{"formula": "NiMnTi2O6", "sg": "R3", "case": "at 600 K", "xc": "r2SCAN+U", "κph [W/(m·K)]": 4.5, "monoisotopic lattice thermal conductivity [W/(m·K)]": 4.5, "phonon thermal conductivity for a grain size of 100 nm [W/(m·K)]": 3.5, "lattice thermal diffusivity αL [mm²/s]": 1.2, "volumetric heat capacity at constant volume [MJ/(m³ K)]": 3.65, "specific-heat-weighted anharmonic phonon linewidth in percent of frequency": 5.2}
{"formula": "monoclinic gadolinium sesquioxide", "case": "T = 300 K", "xc": "r2SCAN meta-GGA", "κ_lat (a axis) [W/(m·K)]": 3.1, "b-direction phonon thermal conductivity kph [W/(m·K)]": 3.2, "lattice thermal conductivity along the c axis [W/(m·K)]": 2.4, "measured": "Gd2O3 (Ia-3): thermal conductivity 0.1 W/(cm K), or 10 W/(m K)"}
{"formula": "TlSmW2O8", "sg": "C2/c", "case": "at 600 K", "xc": "r2SCAN meta-GGA", "κ_lat (a axis) [W/(m·K)]": 1.3, "b-direction phonon thermal conductivity kph [W/(m·K)]": 0.91, "lattice thermal conductivity along the c axis [W/(m·K)]": 1.5}
{"formula": "lithium gallosilicate bromide sodalite (Li4Ga3Si3O12Br)", "case": "T = 600 K", "xc": "r2SCAN meta-GGA", "κph [W/(m·K)]": 3.3, "monoisotopic lattice thermal conductivity [W/(m·K)]": 3.4, "phonon thermal conductivity for a grain size of 100 nm [W/(m·K)]": 2.3, "lattice thermal diffusivity αL [mm²/s]": 1.2, "volumetric heat capacity at constant volume [MJ/(m³ K)]": 2.70, "specific-heat-weighted anharmonic phonon linewidth in percent of frequency": 3.8}
{"formula": "orthorhombic calcium metagermanate perovskite", "case": "T = 300 K", "xc": "r2SCAN meta-GGA", "κ_lat (a axis) [W/(m·K)]": 8.8, "b-direction phonon thermal conductivity kph [W/(m·K)]": 9.2, "lattice thermal conductivity along the c axis [W/(m·K)]": 8.4}
{"formula": "monoclinic Mn2VSbO6", "sg": "P21/c, no. 14", "case": "T = 300 K", "xc": "r2SCAN+U", "κ_lat (a axis) [W/(m·K)]": 4.9, "b-direction phonon thermal conductivity kph [W/(m·K)]": 5.0, "lattice thermal conductivity along the c axis [W/(m·K)]": 4.7}
{"formula": "rhombohedral ScCrS3", "sg": "R-3, no. 148", "case": "T = 300 K", "xc": "r2SCAN meta-GGA", "κph [W/(m·K)]": 9.4, "monoisotopic lattice thermal conductivity [W/(m·K)]": 9.5, "phonon thermal conductivity for a grain size of 100 nm [W/(m·K)]": 5.7, "lattice thermal diffusivity αL [mm²/s]": 4.9, "volumetric heat capacity at constant volume [MJ/(m³ K)]": 1.93, "specific-heat-weighted anharmonic phonon linewidth in percent of frequency": 0.87}
{"formula": "cubic GaAl3N4", "sg": "P-43m, no. 215", "case": "T = 300 K", "xc": "r2SCAN meta-GGA", "κph [W/(m·K)]": 120, "monoisotopic lattice thermal conductivity [W/(m·K)]": 130, "phonon thermal conductivity for a grain size of 100 nm [W/(m·K)]": 44, "lattice thermal diffusivity αL [mm²/s]": 51, "volumetric heat capacity at constant volume [MJ/(m³ K)]": 2.43, "specific-heat-weighted anharmonic phonon linewidth in percent of frequency": 0.25}